Formula, Space group, Theory, Remark, Result
In2Cu6Au, C2/m, PBEsol, -, unit cell volume 252.9 Å³; number of atoms in the cell 18; volume per atom 14.05 Å³
Sn4C2AsSe, Amm2, PBEsol, -, unit cell volume (Z = 2) 295.0 Å³; volume per atom 18.44 Å³
ordered Hf0.5Zr0.5GeS4, P2, PBEsol, doubtful: it relaxed to a cell whose proportions differ from the given one's by over 8%, unit cell volume (12 atoms) 277.9 Å³
ZnAgSeH, R-3m, LDA, -, unit cell volume (hexagonal axes) 362.9 Å³; number of atoms in the cell 24; volume per atom 15.12 Å³
La4Fe3Ru, R-3m, r²SCAN, -, unit cell volume (hexagonal axes) 1327 Å³; number of atoms in the cell 48
Cd3Bi2OF10, C2, r2SCAN+rVV10, -, unit cell volume (Z = 8) 1705 Å³; volume per atom 13.32 Å³
USi3, Pm-3m, rVV10, -, unit cell volume 66.59 Å³; number of formula units Z 1; volume per atom 16.65 Å³
Al3PtHf3Ge2, P-62m, r²SCAN, -, unit cell volume 154.6 Å³; number of atoms in the cell 9
TiLiKSiO5, P4/nmm, r²SCAN, -, unit cell volume 432.7 Å³; number of formula units Z 4; volume per atom 12.02 Å³
SrCa2CuF8, P-1, r2SCAN+U, -, unit cell volume 165.8 Å³; number of atoms in the cell 12
IrO2, P4_2/mnm, WC, -, unit cell volume (Z = 2) 63.06 Å³
BeNi3B4, Pmm2, r²SCAN, -, unit cell volume (Z = 1) 62.48 Å³; volume per atom 7.810 Å³